Q: What does PBEsol give for Ca4Cu2S5O in C2/m, #12?
A: The conventional cell volume is 451.4 Å³, the number of atoms in the cell is 24 and the volume per atom is 18.81 Å³.